First-principles data

r2SCAN+rVV10 predicts that WSnPd2S4 in I-42m, tetragonal has a unit cell volume (Z = 2) of 331.2 Å³.
LAK gives mullite-type Mn2BiO5 a unit cell volume of 385.9 Å³ and a number of atoms in the cell of 32.
r2SCAN+rVV10 predicts that Hf3Pb2S8 in C2/m, monoclinic has a unit cell volume (26 atoms) of 645.3 Å³.
r2SCAN predicts that AlScIn2O6 in P-6m2, hexagonal has a unit cell volume (Z = 1) of 118.6 Å³.
MACE-MPA-0 (machine-learned potential) gives AgRu3 in P4/mmm, tetragonal a unit cell volume (4 atoms) of 59.25 Å³.
r2SCAN+D3(BJ)-ATM predicts that CdO in P3m1, trigonal has a unit cell volume (Z = 6) of 194.1 Å³.
SevenNet-l3i5+D3(BJ) (machine-learned potential) gives AuRb3CsI2Cl in Pm, monoclinic a unit cell volume (8 atoms) of 359.8 Å³.
PBE predicts that WCu2O4 in I4_1/amd, tetragonal has a unit cell volume of 453.3 Å³ and a number of formula units Z of 4.
r2SCAN gives KNa8Ag4 in I4/mmm a unit cell volume (Z = 2) of 711.4 Å³.
PET-OMAD-S (machine-learned potential) gives SnCd2Pb2S5 in I4mm, tetragonal a unit cell volume (Z = 2) of 462.1 Å³.
r2SCAN predicts that Ba6Au5As in Immm has a unit cell volume (Z = 2) of 764.6 Å³ and a volume per atom of 31.86 Å³.
PBE gives V2CO in R-3m, rhombohedral a unit cell volume (hexagonal axes, Z = 3) of 112.3 Å³.